* Sc$_8$CP$_3$Te$_3$ in R$\bar{3}$m, No. 166: r2SCAN meta-GGA volume-normalised absorption cross-section of a small spherical particle in water over 400–700 nm 11 μm²/μm³, volume-normalised absorption cross-section of a small spherical particle in water over 700–1350 nm 10 μm²/μm³
* YScZn in P6$_3$/mmc, No. 194: r2SCAN meta-GGA volume-normalised absorption cross-section of a small spherical particle in water over 400–700 nm 19 μm²/μm³, volume-normalised absorption cross-section of a small spherical particle in water over 700–1350 nm 6.4 μm²/μm³
* LaBi$_2$O$_4$Se in P4/mmm, No. 123: r2SCAN meta-GGA volume-normalised absorption cross-section of a small spherical particle in water over 400–700 nm 3.9 μm²/μm³, volume-normalised absorption cross-section of a small spherical particle in water over 700–1350 nm 10 μm²/μm³
* MnRh$_4$Ga$_5$ in P4/mmm, No. 123: r2SCAN meta-GGA volume-normalised absorption cross-section of a small spherical particle in water over 400–700 nm 16 μm²/μm³, volume-normalised absorption cross-section of a small spherical particle in water over 700–1350 nm 5.9 μm²/μm³
* La$_2$MgNi$_3$As$_4$ in P$\bar{4}$m2, No. 115: r2SCAN meta-GGA volume-normalised absorption cross-section of a small spherical particle in water over 400–700 nm 14 μm²/μm³, volume-normalised absorption cross-section of a small spherical particle in water over 700–1350 nm 6.4 μm²/μm³
* Ba2GaSn3 in Pmm2: r2SCAN meta-GGA volume-normalised absorption cross-section of a small spherical particle in water over 400–700 nm 16 μm²/μm³, volume-normalised absorption cross-section of a small spherical particle in water over 700–1350 nm 9.7 μm²/μm³
* Pt$_2$Ag$_4$Au$_5$ in C2/m, No. 12: r2SCAN meta-GGA volume-normalised absorption cross-section of a small spherical particle in water over 400–700 nm 24 μm²/μm³, volume-normalised absorption cross-section of a small spherical particle in water over 700–1350 nm 3.9 μm²/μm³
* Pd$_5$Bi in C2/m, No. 12: r2SCAN meta-GGA volume-normalised absorption cross-section of a small spherical particle in water over 400–700 nm 17 μm²/μm³, volume-normalised absorption cross-section of a small spherical particle in water over 700–1350 nm 3.8 μm²/μm³
* CaPd$_6$Sb in P4/mmm, No. 123: r2SCAN meta-GGA volume-normalised absorption cross-section of a small spherical particle in water over 400–700 nm 16 μm²/μm³, volume-normalised absorption cross-section of a small spherical particle in water over 700–1350 nm 4.2 μm²/μm³
* Pt$_9$Al$_2$Sn in P4/mmm, No. 123: r2SCAN meta-GGA volume-normalised absorption cross-section of a small spherical particle in water over 400–700 nm 9.6 μm²/μm³, volume-normalised absorption cross-section of a small spherical particle in water over 700–1350 nm 2.3 μm²/μm³
* NiPd$_4$Zn$_3$ in P4/mmm, No. 123: r2SCAN meta-GGA volume-normalised absorption cross-section of a small spherical particle in water over 400–700 nm 19 μm²/μm³, volume-normalised absorption cross-section of a small spherical particle in water over 700–1350 nm 5.2 μm²/μm³
* Ca$_5$Pt$_2$Sn in I4/mcm, No. 140: r2SCAN meta-GGA volume-normalised absorption cross-section of a small spherical particle in water over 400–700 nm 24 μm²/μm³, volume-normalised absorption cross-section of a small spherical particle in water over 700–1350 nm 8.2 μm²/μm³
* NbVSn in I4mm, No. 107: r2SCAN meta-GGA volume-normalised absorption cross-section of a small spherical particle in water over 400–700 nm 10 μm²/μm³, volume-normalised absorption cross-section of a small spherical particle in water over 700–1350 nm 3.5 μm²/μm³
* AgZnIn4 in P4/mmm: r2SCAN meta-GGA volume-normalised absorption cross-section of a small spherical particle in water over 400–700 nm 8.1 μm²/μm³, volume-normalised absorption cross-section of a small spherical particle in water over 700–1350 nm 2.1 μm²/μm³
* Ca$_2$Au$_4$InAl$_3$ in P$\bar{4}$m2, No. 115: r2SCAN meta-GGA volume-normalised absorption cross-section of a small spherical particle in water over 400–700 nm 25 μm²/μm³, volume-normalised absorption cross-section of a small spherical particle in water over 700–1350 nm 4.3 μm²/μm³
* TiPdSi in P2$_1$/m, No. 11: r2SCAN meta-GGA volume-normalised absorption cross-section of a small spherical particle in water over 400–700 nm 14 μm²/μm³, volume-normalised absorption cross-section of a small spherical particle in water over 700–1350 nm 3.4 μm²/μm³
* CaPd$_2$PtB in P4/mmm, No. 123: r2SCAN meta-GGA volume-normalised absorption cross-section of a small spherical particle in water over 400–700 nm 21 μm²/μm³, volume-normalised absorption cross-section of a small spherical particle in water over 700–1350 nm 7.2 μm²/μm³
* La$_2$Y$_2$CBi$_2$ in I4/mmm, No. 139: r²SCAN+rVV10 volume-normalised absorption cross-section of a small spherical particle in water over 400–700 nm 13 μm²/μm³, volume-normalised absorption cross-section of a small spherical particle in water over 700–1350 nm 10 μm²/μm³
* Pd$_{14}$ZnAl in P4/mmm, No. 123: r2SCAN meta-GGA volume-normalised absorption cross-section of a small spherical particle in water over 400–700 nm 17 μm²/μm³, volume-normalised absorption cross-section of a small spherical particle in water over 700–1350 nm 3.3 μm²/μm³
* Y$_2$Ir$_5$GeB$_2$ in P4/mbm, No. 127: r2SCAN meta-GGA volume-normalised absorption cross-section of a small spherical particle in water over 400–700 nm 12 μm²/μm³, volume-normalised absorption cross-section of a small spherical particle in water over 700–1350 nm 5.0 μm²/μm³
* CaLa3Pd12 in P4/mmm: r2SCAN meta-GGA volume-normalised absorption cross-section of a small spherical particle in water over 400–700 nm 10 μm²/μm³, volume-normalised absorption cross-section of a small spherical particle in water over 700–1350 nm 5.9 μm²/μm³
* Sc$_4$PtCu$_2$Zn in R$\bar{3}$m, No. 166: r2SCAN meta-GGA volume-normalised absorption cross-section of a small spherical particle in water over 400–700 nm 25 μm²/μm³, volume-normalised absorption cross-section of a small spherical particle in water over 700–1350 nm 7.9 μm²/μm³
* YMg3Ru in P21/m: r2SCAN meta-GGA volume-normalised absorption cross-section of a small spherical particle in water over 400–700 nm 20 μm²/μm³, volume-normalised absorption cross-section of a small spherical particle in water over 700–1350 nm 4.9 μm²/μm³
* Ba$_2$Pd$_5$Ga$_4$ in Fmmm, No. 69: r2SCAN meta-GGA volume-normalised absorption cross-section of a small spherical particle in water over 400–700 nm 26 μm²/μm³, volume-normalised absorption cross-section of a small spherical particle in water over 700–1350 nm 5.6 μm²/μm³